Computed values

According to r²SCAN, cubic Na$_{2}$WO$_{4}$ has a bulk modulus B$_{0}$ of 60 GPa.